Computed values

tetragonal lanthanum copper oxyselenide in P4/nmm was studied in r2SCAN+SOC, where its undoped Seebeck coefficient (a, 900 K) equals -367 μV/K. Within r2SCAN+rVV10 with HSE06 band edges, F on the Se site in monoclinic bismuth indium tin selenide Bi3InSn2Se8 in C2/m (site 4i at 0.12 0 0.46, in the growth that favours it most) is found to have a formation energy with Fermi level in mid gap of 0.42 eV. Within HSE06, monoclinic actinium magnesium rhodium oxide Ac2MgRhO6 in P2_1/c is found to have a sizes of the largest moments within atomic spheres (Rh) of 0.57 μB. Within r²SCAN, hexagonal intermetallic Cu5Ga in P-62m is found to have a shear modulus of 50.4 GPa, a Young's modulus of 136 GPa, a Poisson ratio of 0.35, a density of 9.03 g/cm³, a hydrostatic bulk modulus of 155 GPa and a universal anisotropy index of 0.44. Sn on the Bi site in orthorhombic Bi2O2(SeO4) in Ccce was studied in r2SCAN with HSE06 band edges (remark: further charges may be stable), where its zero phonon line (hole capture at charge -1) equals 2.20 eV, its relaxation energy (hole capture at charge -1) equals 1.14 eV, its mean phonon energy (hole capture at charge -1) equals 46 meV, its lower bound on the Huang Rhys factor (hole capture at charge -1) equals 25.0, its classical barrier to nonradiative capture (hole capture at charge -1) equals 0.25 eV and its emission peak if radiative (hole capture at charge -1) equals 1.06 eV. monoclinic Ba2Bi2O2S3 in C2/m was studied in r2SCAN+rVV10, where its mean on site force constant (Ba) equals 96 N/m, its mean on site force constant (Bi) equals 160 N/m, its mean on site force constant (O) equals 144 N/m and its mean on site force constant (S) equals 66 N/m. La4RuZn in C2/c was studied in r²SCAN, where its wavelength (dip in reflectance) equals 410 nm and its reflectance (dip in reflectance) equals 45 %. rhombohedral CdPb4S4Se in R3m was studied in HSE06, where its calculated smallest direct gap equals 1.029 eV. Within r2SCAN+rVV10, trigonal intermetallic Pt2PdFe3 in P3m1 (remark: doubtful: it includes the strain energy of another functional's geometry) is found to have a formation energy of -0.1 eV per atom. R-3m Sb(0001) on R-3c LaCuO3(01-12) was studied in r2SCAN+rVV10, where its work of separation equals 2.02 J/m², its shortest distance across equals 1.96 Å and its contact potential equals -2.01 eV. tetragonal Cs4RbCuO2Se in P4/mmm was studied in r²SCAN (remark: doubtful), where its mean electronic relative permittivity equals 3.341 and its long-wavelength refractive index (mean over directions) equals 1.828. Within r2SCAN+rVV10, BaTiSi3O9(0001) (P-6c2) grown on BaZnO2(10-10) (P3_121) is found to have a shortest distance across of 1.60 Å and an interface dipole of 3.05 eV. cubic rubidium sodium chromium bromide Rb2NaCrBr6 in Fm-3m was studied in r2SCAN+U+rVV10, where its magnetic moment equals 0.0 μB per atom. Within r²SCAN, orthorhombic chromium(III) phosphide in Pnma is found to have an electrons per atom (filled shells, Cr 3d) of 5.1, a band centre from the Fermi level (filled shells, Cr 3d) of -2.81 eV, an electrons per atom (filled shells, P 3p) of 3.7 and a band centre from the Fermi level (filled shells, P 3p) of -4.21 eV. A vacancy on the O sublattice in bixbyite scandium(III) oxide was studied in r2SCAN with HSE06 band edges, where its zero phonon line (hole capture at charge +1) equals 3.26 eV and its mean phonon energy (hole capture at charge +1) equals 56 meV. Within r2SCAN+SOC, monoclinic Y2Ag2Te3Se in Cm (remark: The undoped crystal's own electrons and holes change the coefficient by 10 μV/K or more up to 10¹⁸ per cm³ at 900 K, and the second set's often at heavier doping and lower temperature too. Those values hang on the gap, and on giving electrons and holes the same relaxation time. r2SCAN usually makes a gap too narrow. HSE06 gives these bands a gap of 1.23 eV) is found to have a undoped conductivity over relaxation time (600 K) of 0.00062 ×10¹⁸ per Ω m s and a undoped conductivity over relaxation time (900 K) of 0.021 ×10¹⁸ per Ω m s. double perovskite Ba2ScNbO6 was studied in r2SCAN+D3(BJ)-ATM, where its formation energy equals -3.5 eV per atom. Within r²SCAN, NiPt8Cu2 in C2/m is found to have a states at the Fermi level of 0.97 per eV per atom. Within r²SCAN, trigonal BiRhTeO6 in P-31c is found to have a nearest neighbours (Te–O) of 1.95 Å, a nearest neighbours (Rh–O) of 2.03 Å and a nearest neighbours (Bi–O) of 2.37 Å. A neutral vacancy on the Zr sublattice (site 1 of 2) in monoclinic Zr6C5O in C2/m (36-atom cell) was studied in r²SCAN, where its density of states within about 0.4 eV of the Fermi level equals 0.182 states/eV per atom. Within r²SCAN, cubic zirconium oxide sulfide (remark: signs depend on the cell's orientation) is found to have a Pockels coefficient (r41) of -2.96 pm/V. Within a photovoltaic cell's simulation (drift-diffusion, with HSE06's gap and AMSET on r2SCAN's bands), tetragonal copper cadmium gallium telluride CuCd2GaTe4 in I-42m is found to have a cell efficiency under the lamp of 9.7 %, a fill factor under the lamp of 62 %, a short-circuit current per watt under the lamp of 454 mA/W and an open-circuit voltage under the lamp of 0.34 V. Within HSE06+SOC, conduction-band electrons in tetragonal zinc indium aluminum selenide ZnInAlSe4 in I-4 is found to have a Seebeck coefficient at 900 K (doping 1e+18 per cm³) of -435 μV/K, a Seebeck coefficient at 900 K (doping 1e+19 per cm³) of -244 μV/K and a Seebeck coefficient at 900 K (doping 1e+20 per cm³) of -104 μV/K. Within r²SCAN, tetragonal intermetallic VFeAu in I4mm is found to have a unscreened plasma energy of free electrons of 4.02 eV, a least unscreened plasma energy over polarisations of 2.74 eV, a lowest plasmon of 12.25 eV, a sunlight absorbed by an opaque piece of 43 %, a daylight through a 10 nm film of 17 % and a width of hyperbolic range of 0.00 eV. monoclinic intermetallic PdAu2Zn6 in C2/m was studied in r²SCAN, where its states at the Fermi level equals 0.19 per eV per atom. Conduction-band electrons in monoclinic magnesium beryllium sulfide MgBe2S3 in Cc was studied in HSE06+SOC, where its Seebeck coefficient at 300 K (doping 1e+18 per cm³) equals -377 μV/K, its Seebeck coefficient at 300 K (doping 1e+19 per cm³) equals -189 μV/K and its Seebeck coefficient at 300 K (doping 1e+20 per cm³) equals -61 μV/K. rhombohedral sodium scandium chromium telluride Na3Sc3CrTe8 in R-3m was studied in HSE06, where its calculated band gap equals 0.0 eV. Within r²SCAN, monoclinic Au2B2SeS3 in C2 is found to have a distance to the next valence band of 0.41 eV. triclinic tin ruthenium selenide SnRu2Se4 in P1 was studied in r2SCAN+rVV10, where its density equals 7.78 g/cm³, its energy above competing phases equals 80 meV/atom, its cohesive energy equals 4.37 eV/atom and its states at Fermi level equals 0.09 per eV per atom. monoclinic GaC4N2H4Cl3 in C2/c was studied in r2SCAN+rVV10, where its elastic constant (C44) equals 5.4 GPa, its elastic constant (C55) equals 23.9 GPa, its elastic constant (C66) equals 6.2 GPa, its elastic constant (C15) equals 8.7 GPa, its elastic constant (C25) equals -3.9 GPa and its elastic constant (C35) equals 23.5 GPa. tetragonal manganese zinc telluride MnZn3Te4 in P-42m was studied in PBEsol, where its volume equals 28 Å³ per atom. orthorhombic lanthanum titanium copper silicide LaTiCuSi in Pmmm (no spin) was studied in r²SCAN, where its formation energy equals -0.5 eV per atom.